PbICl in Pnma, temperature: 300, bands: hse06, carriers: holes, doping: 19 | r2SCAN's bands fitted to HSE06's (with spin-orbit coupling) | HSE06+SOC band gap of the bands used: 2.77 eV
alpha-silicon nitride, temperature: 300, bands: hse06, carriers: electrons, doping: 19 | r2SCAN's bands fitted to HSE06's (with spin-orbit coupling) | HSE06+SOC band gap of the bands used: 6.14 eV
Ge$_2$SbP$_3$ in Pnma, temperature: 300, bands: hse06, carriers: holes, doping: 19 | r2SCAN's bands fitted to HSE06's (with spin-orbit coupling) | HSE06+SOC band gap of the bands used: 1.87 eV
Mg$_2$TeI$_2$ in R-3m | r2SCAN's bands fitted to HSE06's (with spin-orbit coupling) | HSE06+SOC band gap of the bands used: 2.04 eV
InTiTaO$_6$ in Pc, temperature: 300, bands: hse06, carriers: holes, doping: 19 | r2SCAN's bands fitted to HSE06's (with spin-orbit coupling) | HSE06+SOC band gap of the bands used: 4.15 eV
PdGeS$_3$ in Pmma, temperature: 300, bands: hse06, carriers: holes, doping: 19 | r2SCAN's bands fitted to HSE06's (with spin-orbit coupling) | HSE06+SOC band gap of the bands used: 2.46 eV
Ag$_3$TaTe$_4$ in P-43m, temperature: 300, bands: hse06, carriers: electrons, doping: 19 | r2SCAN's bands fitted to HSE06's (with spin-orbit coupling) | HSE06+SOC band gap of the bands used: 1.80 eV